Au4ZrO4 in P1 was studied in DFT (r2SCAN), where its conventional cell volume (72 atoms) equals 1034 Å³. Within DFT (r2SCAN), Li4Pm2TlAl in R-3m is found to have a volume of the conventional unit cell (hexagonal axes) of 488.2 Å³ and a number of atoms in the cell of 24. Ta2ReIr in Fm-3m was studied in DFT (r2SCAN), where its cell volume equals 258.6 Å³ and its number of formula units Z equals 4. Within PET-OMat-S (machine-learned potential), MnNbAs2 in P-3m1 is found to have a cell volume V (4 atoms) of 67.90 Å³ and a volume per atom of 16.97 Å³. Within DFT (LDA), alpha-Rh2O3 is found to have a conventional cell volume (hexagonal axes) of 306.5 Å³ and a number of atoms in the cell of 30. Ag4Ge2S4TeSe in Cm was studied in DFT (r2SCAN), where its volume of the conventional unit cell (24 atoms) equals 585.5 Å³. Within DFT (r2SCAN), Na4WO5 in I4 is found to have a conventional cell volume of 248.2 Å³ and a number of atoms in the cell of 20. Pd8Si2Bi in C2/m was studied in SevenNet-0 (machine-learned potential) (remark: doubtful: it relaxed to a cell whose proportions differ from the given one's by over 8%), where its volume of the conventional unit cell (Z = 2) equals 359.2 Å³ and its volume per atom equals 16.33 Å³. Within SevenNet-l3i5 (machine-learned potential), RbKCdO2 in I4mm is found to have a volume of the conventional unit cell (10 atoms) of 244.1 Å³. InGaAl2Sb4 in Pm was studied in DFT (PBEsol), where its cell volume equals 243.2 Å³, its number of formula units Z equals 1 and its volume per atom equals 30.40 Å³. Within r2SCAN+D4, GeW8Se7S8 in P3m1 is found to have a conventional cell volume (Z = 1) of 467.0 Å³ and a volume per atom of 19.46 Å³. Within EAM (force field), TiCo3CuAl in Amm2 is found to have a conventional cell volume (Z = 2) of 155.1 Å³ and a volume per atom of 12.93 Å³. Within rev-vdW-DF2, SrCaLi2HfSe5 in Cm is found to have a unit cell volume (Z = 2) of 472.2 Å³. Within DFT (PBE), InAlGaAs3 in Cm is found to have a cell volume of 612.7 Å³, a number of atoms in the cell of 24 and a volume per atom of 25.53 Å³. Within BLYP, BaPdO3 in P63mc is found to have a volume of the unit cell of 163.2 Å³ and a number of atoms in the cell of 10. Within r2SCAN+rVV10, LaPaO4 in R-3m is found to have a unit cell volume (hexagonal axes, 18 atoms) of 252.9 Å³.